Calculated properties

| Compound | Symmetry | System | Functional | Remark | Result |
|---|---|---|---|---|---|
| ZrCuSn | P6_3mc | (0001) plane strained biaxially by +1% | HSE06 hybrid DFT | - | electronic DOS in a window of about ±0.2 eV centered on the Fermi energy 0.368 states/eV per atom; strain energy Es 2.712 meV atom⁻¹; average in-plane stress (tensile positive) 2.361 GPa |
| Zr6GeBi2 | P-62m | (10-10) surface, 6.6 Å film | GGA-PBEsol | doubtful: the average over energy may be far from the value at the Fermi level itself, and can even change the other way | electronic DOS in a window of about ±0.2 eV centered on the Fermi energy 1.053 states/eV per atom |
| LaSc5Al4(110) | P4/mmm | 9.5-Å-thick slab | r2SCAN meta-GGA | - | electronic DOS in a window of about ±0.2 eV centered on the Fermi energy 0.810 states/eV per atom |
| CrPd6Au2 | C2/m | - | GGA-PBEsol | not the ground state | electronic DOS in a window of about ±0.2 eV centered on the Fermi energy 1.240 states/eV per atom; spin polarization around the Fermi energy 42.80 %; maximum spin magnetic moment on a single atom 2.993 Bohr magnetons |
| MgLaGe2 | P4/mmm | - | SCAN | - | electronic DOS in a window of about ±0.2 eV centered on the Fermi energy 0.451 states/eV per atom; mean magnitude of the group velocity on the Fermi surface 7.314 10⁵ m/s |
| Ba2AuO4 | I4/mmm | - | WC | - | electronic DOS in a window of about ±0.2 eV centered on the Fermi energy 0.145 states/eV per atom |
| Fe2Sn | P-3m1 | - | DFT-LDA | - | electronic DOS in a window of about ±0.2 eV centered on the Fermi energy 0.839 states/eV per atom; mean magnitude of the group velocity on the Fermi surface 3.410 10⁵ m/s; spin polarization around the Fermi energy -35.20 %; maximum spin magnetic moment on a single atom 2.011 Bohr magnetons |
| La2CoSn | R3m | +1.6% equibiaxial strain in (11-20), other strain components zero | GGA-PBEsol | - | electronic DOS in a window of about ±0.2 eV centered on the Fermi energy 0.922 states/eV per atom; mean magnitude of the group velocity on the Fermi surface 2.365 10⁵ m/s; strain energy Es 4.097 meV atom⁻¹; average in-plane stress (tensile positive) 1.568 GPa |
| Hf2AuC | R3m | - | rev-vdW-DF2 | - | electronic DOS in a window of about ±0.2 eV centered on the Fermi energy 0.898 states/eV per atom; mean magnitude of the group velocity on the Fermi surface 2.890 10⁵ m/s |
| CoSn2 | I4/mcm | +2.4% uniaxial deformation along [100] | r2SCAN meta-GGA | - | electronic DOS in a window of about ±0.2 eV centered on the Fermi energy 0.440 states/eV per atom; strain energy Es 6.219 meV atom⁻¹; axial stress under uniaxial loading (tensile positive) 4.561 GPa |
| Ta4Pd | I4/m | - | r2SCAN meta-GGA | - | electronic DOS in a window of about ±0.2 eV centered on the Fermi energy 0.821 states/eV per atom |
| Sc2HfIn | P4/mmm | - | GGA-PBEsol | - | electronic DOS in a window of about ±0.2 eV centered on the Fermi energy 0.946 states/eV per atom; mean magnitude of the group velocity on the Fermi surface 3.150 10⁵ m/s; isotropic shear modulus μ (Hill approximation) 47.08 GPa; modulus of elasticity (Hill average) 118.2 GPa; elastic stiffness constant C11 141.9 GPa; elastic stiffness constant C12 29.97 GPa |
| HfAu5Zn4 | P4/mmm | (001) plane strained biaxially by -1% | GGA-PBEsol | - | electronic DOS in a window of about ±0.2 eV centered on the Fermi energy 0.368 states/eV per atom; average in-plane stress (tensile positive) -1.106 GPa |
| LaMo2Si2C | P4/mmm | - | vdW-DF-cx | - | electronic DOS in a window of about ±0.2 eV centered on the Fermi energy 0.490 states/eV per atom |
| Y4AuAl3 | P4/mmm | (110) surface, 7.6 Å film | r2SCAN meta-GGA | - | electronic DOS in a window of about ±0.2 eV centered on the Fermi energy 0.860 states/eV per atom |
| Hf5W | P4/mmm | - | GGA-PBEsol | - | electronic DOS in a window of about ±0.2 eV centered on the Fermi energy 1.457 states/eV per atom; isotropic shear modulus μ (Hill approximation) 46.74 GPa; modulus of elasticity (Hill average) 124.3 GPa; elastic stiffness constant C11 192.8 GPa; elastic stiffness constant C12 90.26 GPa; elastic stiffness constant C13 100.2 GPa |